DFT results

With r2SCAN+U, we obtain for CrLi₅Br₈ in Cmmm, no. 65 a heat capacity Cv at 50 K of 125 J/(mol K), a heat capacity Cv at 100 K of 235 J/(mol K), a heat capacity Cv at 200 K of 311 J/(mol K), a heat capacity Cv at 298 K of 330 J/(mol K), a heat capacity Cv at 600 K of 344 J/(mol K) and a heat capacity Cv at 1000 K of 347 J/(mol K).

Calculations on Ta4Nb2Al7 in R3m with PBEsol+DMFT yield an electronic specific-heat coefficient γ of 22.32 mJ/(mol K²).

With r2SCAN, we obtain for Y2CrC2 in C2/m a distance to the convex hull of 49 meV atom⁻¹, a crystal binding energy relative to isolated atoms of 5.73 eV per atom, a DOS at the Fermi level of 0.43 per eV per atom, a band-structure Sommerfeld coefficient γ_band of 5.05 mJ/(mol K²) and a density of 5.16 g/cm3.

With r2SCAN, we obtain for W₄V₃Nb in P4/mmm, no. 123 a distance to the convex hull of 56 meV atom⁻¹, a crystal binding energy relative to isolated atoms of 6.58 eV per atom, a DOS at the Fermi level of 0.77 per eV per atom, a band-structure Sommerfeld coefficient γ_band of 14.64 mJ/(mol K²), a density of 13.55 g/cm3 and a formation energy with SOC of -0.025 eV per atom.

With r2SCAN, we obtain for Sn₃Zn₄CdSr₂ in P-4m2, no. 115 a distance to the convex hull of 13 meV atom⁻¹, a crystal binding energy relative to isolated atoms of 2.43 eV per atom, a DOS at the Fermi level of 0.28 per eV per atom, a band-structure Sommerfeld coefficient γ_band of 6.7 mJ/(mol K²), a density of 6.34 g/cm3 and a formation energy with SOC of -0.396 eV per atom.

Calculations on Au₄Pd₄Mn in I4/mmm, no. 139 with r2SCAN yield a distance to the convex hull of 4 meV atom⁻¹, a crystal binding energy relative to isolated atoms of 3.94 eV per atom, a DOS at the Fermi level of 0.32 per eV per atom, a band-structure Sommerfeld coefficient γ_band of 6.84 mJ/(mol K²), a density of 14.61 g/cm3 and a formation energy with SOC of -0.247 eV per atom.

With r2SCAN, we obtain for SrPtZn2 in Pnma a distance to the convex hull of 0.0 meV atom⁻¹, a crystal binding energy relative to isolated atoms of 3.24 eV per atom, a DOS at the Fermi level of 0.35 per eV per atom, a band-structure Sommerfeld coefficient γ_band of 3.32 mJ/(mol K²), a density of 8.41 g/cm3 and a formation energy with SOC of -0.620 eV per atom.

With r2SCAN, we obtain for AcRhRuO6 in P312 a distance to the convex hull of 23 meV atom⁻¹, a crystal binding energy relative to isolated atoms of 5.39 eV per atom, a DOS at the Fermi level of 0.15 per eV per atom, a band-structure Sommerfeld coefficient γ_band of 3.06 mJ/(mol K²), a density of 6.97 g/cm3 and a formation energy with SOC of -1.805 eV per atom.

Calculations on SnHf₂Mg in P4/mmm, no. 123 with r2SCAN yield a distance to the convex hull of 102 meV atom⁻¹, a crystal binding energy relative to isolated atoms of 4.61 eV per atom, a DOS at the Fermi level of 0.69 per eV per atom, a band-structure Sommerfeld coefficient γ_band of 6.48 mJ/(mol K²), a density of 9.82 g/cm3 and a formation energy with SOC of -0.186 eV per atom.

With r2SCAN, we obtain for PdHf₄N₂ in Cmcm, no. 63 a distance to the convex hull of 27 meV atom⁻¹, a crystal binding energy relative to isolated atoms of 6.93 eV per atom, a DOS at the Fermi level of 0.45 per eV per atom, a band-structure Sommerfeld coefficient γ_band of 7.49 mJ/(mol K²), a density of 13.32 g/cm3 and a formation energy with SOC of -1.340 eV per atom.

With PBEsol+DMFT, we obtain for RuIn₂ in P4/mmm, no. 123 an electronic specific-heat coefficient γ of 3.465 mJ/(mol K²).

With PBEsol+DMFT, we obtain for W₂VHfO₁₀ in Cm, no. 8 an electronic specific-heat coefficient γ of 56.50 mJ/(mol K²).

With r2SCAN, we obtain for AlYScMg in F-43m, no. 216 a frequency of the lowest Γ-point optical mode (negative values denote imaginary frequencies) of 188.6 cm-1, a mean coefficient of linear thermal expansion at room temperature of 11.94 ×10⁻⁶ K⁻¹, a Grüneisen coefficient at a temperature of 300 K of 1.290, a Cp at room temperature of 95.68 J/(mol K) and a S_298.15 of 124.72 J/(mol K).

With PBEsol+DMFT, we obtain for FeSc₄Te in C2/c, no. 15 an electronic specific-heat coefficient γ of 10.944 mJ/(mol K²).

With r2SCAN, harmonic, we obtain for MnP-type nickel monosilicide (NiSi) in Pnma, no. 62 an edge wavenumber ratio ν_high/ν_low for the first gap in the r2SCAN lattice vibration spectrum (1 in the absence of a gap) of 1, a zero-point energy (r2SCAN) of 49.0 meV atom⁻¹ and a vib. entropy (298 K, r2SCAN) of 45.0 J/(mol K). Measurements on it find a standard entropy of 44.4 J/(mol K) (298 K).

With r2SCAN, we obtain for LaMg12 in I4/mmm a distance to the convex hull of 0.0 meV atom⁻¹, a crystal binding energy relative to isolated atoms of 1.95 eV per atom, a DOS at the Fermi level of 0.37 per eV per atom, a band-structure Sommerfeld coefficient γ_band of 11.3 mJ/(mol K²) and a density of 2.27 g/cm3.

Calculations on Rh₅Ag₂ in I4/mmm, no. 139 with PBEsol+DMFT yield an electronic specific-heat coefficient γ of 24.115 mJ/(mol K²).

With r2SCAN, we obtain for PtRhFe₆ in P4/mmm, no. 123 a distance to the convex hull of 26 meV atom⁻¹, a crystal binding energy relative to isolated atoms of 5.05 eV per atom, a DOS at the Fermi level of 0.51 per eV per atom, a band-structure Sommerfeld coefficient γ_band of 9.52 mJ/(mol K²), a density of 10.25 g/cm3 and a formation energy with SOC of -0.158 eV per atom.

Calculations on PdRhLa₂ in P2₁/m, no. 11 with r2SCAN yield a distance to the convex hull of 5 meV atom⁻¹, a crystal binding energy relative to isolated atoms of 5.18 eV per atom, a DOS at the Fermi level of 0.60 per eV per atom, a band-structure Sommerfeld coefficient γ_band of 5.68 mJ/(mol K²) and a density of 8.20 g/cm3.

Calculations on W₅Cu₄O₁₇ in P-1, no. 2 with r2SCAN, harmonic yield an edge wavenumber ratio ν_high/ν_low for the first gap in the r2SCAN lattice vibration spectrum (1 in the absence of a gap) of 1.02, a zero-point energy (r2SCAN) of 66.7 meV atom⁻¹ and a vib. entropy (298 K, r2SCAN) of 588 J/(mol K).

With r2SCAN, we obtain for TaNb5W6 in Immm a distance to the convex hull of 24 meV atom⁻¹, a crystal binding energy relative to isolated atoms of 7.37 eV per atom, a DOS at the Fermi level of 0.63 per eV per atom, a band-structure Sommerfeld coefficient γ_band of 17.9 mJ/(mol K²), a density of 14.42 g/cm3 and a formation energy with SOC of -0.032 eV per atom.

Calculations on Pd3Pt2Cu in P4/mmm with r2SCAN yield a distance to the convex hull of 27 meV atom⁻¹, a crystal binding energy relative to isolated atoms of 4.65 eV per atom, a DOS at the Fermi level of 1.23 per eV per atom, a band-structure Sommerfeld coefficient γ_band of 17.34 mJ/(mol K²), a density of 14.78 g/cm3 and a formation energy with SOC of -0.064 eV per atom.

Calculations on Ru2Pt3Ag3 in Pmm2 with PBEsol+DMFT yield an electronic specific-heat coefficient γ of 49.256 mJ/(mol K²).

Calculations on Sn₂Mg in R-3m, no. 166 with r2SCAN yield a distance to the convex hull of 94 meV atom⁻¹, a crystal binding energy relative to isolated atoms of 2.78 eV per atom, a DOS at the Fermi level of 0.30 per eV per atom, a band-structure Sommerfeld coefficient γ_band of 2.13 mJ/(mol K²), a density of 5.24 g/cm3 and a formation energy with SOC of -0.036 eV per atom.

With r2SCAN, we obtain for B₃AsO₆ in C2, no. 5 a vib. entropy (100 K) of 35 J/(mol K), a vib. entropy (200 K) of 86 J/(mol K), a vib. entropy (298 K) of 133 J/(mol K), a vib. entropy (600 K) of 252 J/(mol K) and a vib. entropy (1000 K) of 362 J/(mol K).

With r2SCAN, we obtain for OsCeSi in P4/nmm, no. 129 a vib. entropy (50 K) of 12.0 J/(mol K), a vib. entropy (100 K) of 35.7 J/(mol K), a vib. entropy (200 K) of 73.2 J/(mol K), a vib. entropy (298 K) of 99.6 J/(mol K), a vib. entropy (600 K) of 149.4 J/(mol K) and a vib. entropy (1000 K) of 187.2 J/(mol K).

Calculations on Ba2H3Br in P-3m1 with r2SCAN yield a heat capacity Cv at 50 K of 48.0 J/(mol K), a heat capacity Cv at 100 K of 67.2 J/(mol K), a heat capacity Cv at 200 K of 85.8 J/(mol K), a heat capacity Cv at 298 K of 103.2 J/(mol K), a heat capacity Cv at 600 K of 132.0 J/(mol K) and a heat capacity Cv at 1000 K of 142.8 J/(mol K).

Calculations on Al₂RhRu in P4/mmm, no. 123 with r2SCAN yield a frequency of the lowest Γ-point optical mode (negative values denote imaginary frequencies) of 159.3 cm-1, a mean coefficient of linear thermal expansion at room temperature of 7.560 ×10⁻⁶ K⁻¹, an α⊥c(300 K) of 7.294 ×10⁻⁶ K⁻¹, a linear expansion coefficient α∥c at room temperature of 8.093 ×10⁻⁶ K⁻¹, a Grüneisen coefficient at a temperature of 300 K of 1.787 and a Cp at room temperature of 90.04 J/(mol K).

Calculations on Al₂GaNi₉ in P4/mmm, no. 123 with r2SCAN yield a distance to the convex hull of 0.0 meV atom⁻¹, a crystal binding energy relative to isolated atoms of 4.70 eV per atom, a DOS at the Fermi level of 0.51 per eV per atom, a band-structure Sommerfeld coefficient γ_band of 14.5 mJ/(mol K²) and a density of 8.20 g/cm3.

With r2SCAN, we obtain for the Ag₃Sn-based alloy with site fractions of 9/18 Pd on the Ag sublattice and 2/6 Ga on the Sn sublattice (remark: it fails the test of stability) a reaction volume change ΔV/V0 (elements → compound) of -8.54 %, a ΔHf of -0.310 eV/atom and a signed distance to the convex hull of competing phases (negative if stable) of 0.069 eV/atom.

With PBEsol+DMFT, we obtain for Ni₃MnS₄ in P-43m, no. 215 (ε_biax = -2.25% in the (110) plane) an electronic specific-heat coefficient γ of 10.536 mJ/(mol K²).

Calculations on AlCuSc in P-62m, no. 189 with r2SCAN yield a distance to the convex hull of 0.0 meV atom⁻¹, a crystal binding energy relative to isolated atoms of 4.33 eV per atom, a DOS at the Fermi level of 0.37 per eV per atom, a band-structure Sommerfeld coefficient γ_band of 2.58 mJ/(mol K²) and a density of 4.55 g/cm3.